{"compound": "yttrium cobalt boride (YCo4B4)", "space_group": "P42/nmc, tetragonal", "method": "r²SCAN", "shear modulus [GPa]": 117, "Young's modulus E [GPa]": 302, "ν": 0.29, "mass density [g cm⁻³]": 7.07, "inverse volume compressibility [GPa]": 235, "universal anisotropic index": 0.64}
{"compound": "Pb3Bi2S6", "space_group": "C2/m", "method": "r2SCAN+rVV10", "upper limit of the phonon spectrum [cm-1]": 291, "mean vibrational frequency [cm-1]": 131, "Debye temperature θD from the average phonon frequency [K]": 252, "maximum phonon gap [cm-1]": 0, "zero-point vibrational energy [meV atom⁻¹]": 24.4, "constant-volume specific heat (Cv, 298 K) [J/g·K]": 0.213}
{"compound": "lanthanum silver tin selenide (La2Ag3SnSe6)", "space_group": "C2/m, monoclinic", "method": "r2SCAN+rVV10", "D(EF) with spin-orbit interaction [per eV per atom]": 0.37}
{"compound": "BaSn3S4", "space_group": "Pm", "method": "r2SCAN and r2SCAN+rVV10", "remark": "signs depend on the cell's orientation", "r53 [pm/V]": -2.34, "r21 [pm/V]": -1.33, "r13 [pm/V]": -1.29, "r51 [pm/V]": 0.95}
{"compound": "cubic HfRu(111) contact on cubic C(111), fit 4", "method": "r2SCAN+rVV10 with HSE06 band edges", "remark": "this method failed a lab check: a barrier's change between two metals on one substrate", "Schottky barrier Φn [eV]": 4.11, "Schottky barrier Φp [eV]": 1.19}
{"compound": "intermetallic HfMn4Al8", "space_group": "I4/mmm, tetragonal", "method": "r²SCAN", "average net Bader charge per Hf atom [e]": 1.39, "average net Bader charge per Mn atom [e]": -1.38, "average net Bader charge per Al atom [e]": 0.51}
{"compound": "RbTlCdBr6", "space_group": "P312", "method": "r2SCAN + spin-orbit coupling", "valence-band spin splitting [meV]": 0.00, "spin splitting ΔCB [meV]": 0.00}
{"compound": "P63/m Nb3Se4(10-10) on P42/mnm SnO2(110)", "method": "r2SCAN+rVV10", "shortest film–substrate distance [Å]": 2.20, "potential step due to the interface dipole [eV]": -2.49}